First-principles data

SnCu2MgSe4 [I-4] by MS1 => volume of the conventional unit cell (16 atoms) 385.3 Å³